1. SrSbS2F in P4/nmm, tetragonal: r²SCAN+rVV10 V_zz(Sr) 2.62 ×10²¹ V/m², η of the EFG at Sr 0.00, absolute value of eQV_zz/h at the strontium nucleus 19.3 MHz, highest ν_NQR(Sr) 3.22 MHz, V_zz(Sb) -26.0 ×10²¹ V/m², η of the EFG at Sb 0.00
2. Al3Ni4Hf in R-3m, rhombohedral: r2SCAN V_zz(Hf) -6.66 ×10²¹ V/m², η of the EFG at Hf 0.00, absolute value of eQV_zz/h at the hafnium nucleus 543 MHz, highest ν_NQR(Hf) 116 MHz
3. In5Ni2Y4 in P2/m, monoclinic: r2SCAN V_zz(Ni) 6.21 ×10²¹ V/m², η of the EFG at Ni 0.28, absolute value of eQV_zz/h at the nickel nucleus 24.3 MHz, highest ν_NQR(Ni) 12.3 MHz
4. CaMgCo2Ge2 in P-3m1: r2SCAN V_zz(Ca) -1.06 ×10²¹ V/m², η of the EFG at Ca 0.21, absolute value of eQV_zz/h at the calcium nucleus 1.04 MHz, highest ν_NQR(Ca) 0.223 MHz, V_zz(Mg) 1.66 ×10²¹ V/m², η of the EFG at Mg 0.19